We ran r2SCAN meta-GGA on WV2Si6 [#21] and found that its near-Fermi-level density of states (DOS, window half-width ≈ 0.2 eV) is 0.419 states/eV per atom, its Hill-averaged shear modulus GH is 170.0 GPa, its Hill Young's modulus EH is 399.3 GPa, its Poisson's ratio (Voigt–Reuss–Hill average) is 0.174, its speed of sound (longitudinal, polycrystalline) is 8.121 km/s and its polycrystalline transverse sound velocity is 5.101 km/s.

We ran MS-PBEl on YZr2Au [P4mm] and found that its near-Fermi-level density of states (DOS, window half-width ≈ 0.2 eV) is 1.053 states/eV per atom and its Fermi-surface average of vF is 2.276 10⁵ m/s.

We ran DFT-LDA on Sc3Al [#221] (fixed Sc3Sn cell) and found that its near-Fermi-level density of states (DOS, window half-width ≈ 0.2 eV) is 1.395 states/eV per atom, its Fermi-surface average of vF is 2.306 10⁵ m/s, its Hill-averaged shear modulus GH is 41.24 GPa, its Hill Young's modulus EH is 100.4 GPa, its elastic stiffness c11 is 101.8 GPa and its elastic stiffness c12 is 37.63 GPa.

When CuNi5Zn2 [#139] is calculated with r²SCAN+rVV10, the near-Fermi-level density of states (DOS, window half-width ≈ 0.2 eV) is 0.771 states/eV per atom, the degree of spin polarisation around EF is -57.10 % and the largest local magnetic moment (spin contribution) is 0.518 Bohr magnetons.

When VCu [#65] is calculated with DFT-LDA, the near-Fermi-level density of states (DOS, window half-width ≈ 0.2 eV) is 1.047 states/eV per atom and the Fermi-surface average of vF is 2.810 10⁵ m/s.

When ScMo5 [#12] (at p = 3 GPa) is calculated with DFT (PBEsol), the near-Fermi-level density of states (DOS, window half-width ≈ 0.2 eV) is 0.667 states/eV per atom.

When CsNaMoCl6 [#149] (-2.4% equibiaxial strain in (0001)) is calculated with DFT-LDA, the near-Fermi-level density of states (DOS, window half-width ≈ 0.2 eV) is 0.805 states/eV per atom, the degree of spin polarisation around EF is 100 % and the largest local magnetic moment (spin contribution) is 1.821 Bohr magnetons.

When Ni3CuAl6 [#156] ([1-100], [0001] shear strain component = +2.25%) is calculated with r²SCAN+rVV10, the near-Fermi-level density of states (DOS, window half-width ≈ 0.2 eV) is 0.223 states/eV per atom.